Calculated properties

With r²SCAN+rVV10, we obtain for CuAlTe$_{2}$ (110) on AlInAs$_{2}$ (100) [zincblende (110)] (remark: not checked against measurements) a valence-band offset (film minus the substrate) of 0.42 eV and a conduction-band offset (film minus the substrate) of 0.85 eV.

With r²SCAN+rVV10 with HSE06 band edges, we obtain for Pnma MoO3(100) on I-42d CaGeN2(110) a valence-band offset (film minus the substrate) of -2.39 eV and a conduction-band offset (film minus the substrate) of -3.20 eV.

With r²SCAN+rVV10 with HSE06 band edges, we obtain for AlGaAs$_{2}$ (100) [zincblende (110)] on GaAs (110) (remark: not checked against measurements) a valence-band offset (film minus the substrate) of -0.28 eV and a conduction-band offset (film minus the substrate) of 0.16 eV. In the lab, the interface of GaAs with Ga0.5Al0.5As shows a valence band offset of 210 meV (GaAs's edge is the higher, deduced from modulation-doped p-channel heterojunction).

With r²SCAN+rVV10 with HSE06 band edges, we obtain for Bi$_{2}$Se$_{3}$O$_{10}$ (11$\bar{1}$) on monoclinic ZrO$_{2}$ (110) a valence-band offset (film minus the substrate) of -0.47 eV.